Computed values

Task: estimate the r²SCAN result for InTi2O5 (space group C2/m, monoclinic).
Answer: D_calc 4.80 g cm⁻³ and energy relative to competing phases 12 meV per atom

Task: estimate the r²SCAN result for Ca3NbO5 (space group Cmc21, orthorhombic).
Answer: D_calc 4.10 g cm⁻³ and cohesive energy (E_coh) 6.06 eV per atom

Task: estimate the r2SCAN+rVV10 result for amorphous Nb0.47Ti0.38Si0.15O2.235 (remark: a learned potential made the glass).
Answer: material density 3.859 g cm⁻³, modulus of elasticity 82.112 GPa, average coordination number of the cations 5.185, mean bond distance 1.889 Å and formation energy per atom -2.999 eV per atom

Task: estimate the r2SCAN+rVV10 result for amorphous AlYSiOxNy (Al:Y:Si = 60:26:14, O:N = 68:32) (remark: a learned potential made the glass).
Answer: material density 3.73 g cm⁻³

Q: What does r2SCAN+rVV10 give for amorphous Si14As9Te71S6 (remark: a learned potential made the glass)?
A: The material density is 4.95 g cm⁻³.

Task: estimate the r²SCAN result for La3ScSe4O4 (space group C2, monoclinic).
Answer: D_calc 5.918 g cm⁻³, average nearest-neighbour interatomic distance 2.295 Å, cell parameter a 5.962 Å, b lattice parameter 13.31 Å, c-axis length 5.953 Å and angle β between the conventional lattice vectors a and c 90.01 °

Task: estimate the HSE06 result for Na3Ca3AsSb2 (space group P-62m, hexagonal).
Answer: D_calc 3.405 g cm⁻³, average nearest-neighbour interatomic distance 3.052 Å, cell parameter a 7.886 Å, c-axis length 4.597 Å and average Ca-site bond length (11 nearest neighbors) 3.471 Å

Q: What does r²SCAN give for Zr8Co3Au (space group C222, orthorhombic)?
A: The D_calc is 7.95 g cm⁻³.

Task: estimate the r²SCAN result for CaSiAs2S6 (space group P1, triclinic).
Answer: D_calc 2.65 g cm⁻³, energy relative to competing phases 44 meV per atom and cohesive energy (E_coh) 3.80 eV per atom

Task: estimate the r²SCAN result for Fe6GeTe4Se4 (space group C222).
Answer: D_calc 5.31 g cm⁻³ and cohesive energy (E_coh) 3.65 eV per atom

Task: estimate the PBEsol result for GaB2 (space group P6/mmm, hexagonal).
Answer: D_calc 5.448 g cm⁻³, average nearest-neighbour interatomic distance 1.998 Å, cell parameter a 3.056 Å, c-axis length 3.442 Å and average Ga-site bond length (12 nearest neighbors) 2.465 Å

Task: estimate the r2SCAN+rVV10 result for Bi9Sn8Te9 (space group C2/m, monoclinic).
Answer: D_calc 7.67 g cm⁻³, energy relative to competing phases 35 meV per atom, cohesive energy (E_coh) 2.97 eV per atom and DOS at the Fermi level 0.16 per eV per atom

Q: What does r2SCAN+D3(BJ) give for AlIn3Te8 (space group Cm, monoclinic)?
A: The D_calc is 6.063 g cm⁻³, the average nearest-neighbour interatomic distance is 2.791 Å, the cell parameter a is 24.44 Å, the b lattice parameter is 4.140 Å, the c-axis length is 7.736 Å and the angle β between the conventional lattice vectors a and c is 103.0 °.

Task: estimate the r²SCAN result for Ca3Al2Si2 (space group Immm, orthorhombic).
Answer: D_calc 2.23 g cm⁻³, energy relative to competing phases 6 meV per atom, cohesive energy (E_coh) 3.75 eV per atom and DOS at the Fermi level 0.24 per eV per atom

Q: What does r2SCAN+rVV10 give for amorphous Hf67Y33 oxide (remark: a learned potential made the glass)?
A: The material density is 8.119 g cm⁻³, the modulus of elasticity is 144.346 GPa, the average coordination number of the cations is 6.463, the mean bond distance is 2.177 Å and the formation energy per atom is -3.793 eV per atom.

Task: estimate the r²SCAN result for B21Fe62Mo7Si10 glass (remark: a learned potential made the glass).
Answer: material density 7.18 g cm⁻³

Task: estimate the r²SCAN result for Rb3Y2(AsO4)3 (space group C2/c).
Answer: D_calc 4.10 g cm⁻³, energy relative to competing phases 37 meV per atom and cohesive energy (E_coh) 4.96 eV per atom

Task: estimate the r²SCAN result for MnC4N6 (space group P42/mnm, tetragonal).
Answer: D_calc 1.70 g cm⁻³

Q: What does r²SCAN give for Nb2Mn3Co (space group P63/mmc, hexagonal)?
A: The D_calc is 8.10 g cm⁻³, the energy relative to competing phases is 40 meV per atom, the cohesive energy (E_coh) is 4.63 eV per atom and the DOS at the Fermi level is 0.79 per eV per atom.

Q: What does r²SCAN give for Sc2Ag3Ge3 (space group Amm2, orthorhombic)?
A: The D_calc is 7.18 g cm⁻³, the energy relative to competing phases is 98 meV per atom, the cohesive energy (E_coh) is 3.89 eV per atom and the DOS at the Fermi level is 0.43 per eV per atom.

Task: estimate the r2SCAN+rVV10 result for Cd3BeTe4 (space group I-42m, tetragonal).
Answer: D_calc 5.73 g cm⁻³, energy relative to competing phases 15 meV per atom and cohesive energy (E_coh) 2.72 eV per atom

Task: estimate the r2SCAN+U result for Cu3NiO6 (space group R-3m, rhombohedral).
Answer: D_calc 4.23 g cm⁻³ and DOS at the Fermi level 0.21 per eV per atom

Q: What does r2SCAN+rVV10 give for BaMgP2 (space group Cm, monoclinic)?
A: The D_calc is 3.71 g cm⁻³.

Q: What does r2SCAN+rVV10 give for amorphous Hf0.82Sc0.18O1.91 (remark: a learned potential made the glass)?
A: The material density is 8.46 g cm⁻³.

Task: estimate the a learned potential result for amorphous S80Sb9Si11 (remark: the network and its density may be an artifact of the potential).
Answer: mass density ρm 2.317 g cm⁻³ and atomic density 35.146 atoms/nm³

Q: What does r²SCAN give for MoGe (space group Pnma)?
A: The D_calc is 8.69 g cm⁻³, the energy relative to competing phases is 123 meV per atom, the cohesive energy (E_coh) is 4.78 eV per atom and the DOS at the Fermi level is 0.23 per eV per atom.

Q: What does r²SCAN give for YGa3O6 (space group P63/mmc)?
A: The D_calc is 6.51 g cm⁻³, the energy relative to competing phases is 335 meV per atom and the cohesive energy (E_coh) is 5.21 eV per atom.

Task: estimate the r²SCAN result for In2Al5P3As4 (space group R3m, rhombohedral).
Answer: D_calc 3.849 g cm⁻³, average nearest-neighbour interatomic distance 2.444 Å, cell parameter a 4.040 Å and average Al-site bond length (4 nearest neighbors) 2.453 Å

Task: estimate the PBEsol result for SnSi5N8 (space group F-43m, cubic).
Answer: D_calc 4.847 g cm⁻³, average nearest-neighbour interatomic distance 1.856 Å, cell parameter a 7.983 Å and average Sn-site bond length (4 nearest neighbors) 1.966 Å

In experiments on KGaGeSe4 (monoclinic), the density is 4.136 g/cm³ (from X-ray cell).
Q: What does r2SCAN+rVV10 give for KGaGeSe4 (space group I-4, tetragonal)?
A: The D_calc is 3.98 g cm⁻³ and the cohesive energy (E_coh) is 3.41 eV per atom.

Q: What does r²SCAN give for Fe5AlS8 (space group F-43m, cubic)?
A: The D_calc is 3.75 g cm⁻³, the energy relative to competing phases is 50 meV per atom, the cohesive energy (E_coh) is 4.24 eV per atom and the DOS at the Fermi level is 0.75 per eV per atom.

Q: What does r²SCAN give for CaHfO3 (space group R3c, rhombohedral)?
A: The D_calc is 6.81 g cm⁻³, the energy relative to competing phases is 16 meV per atom and the cohesive energy (E_coh) is 7.03 eV per atom.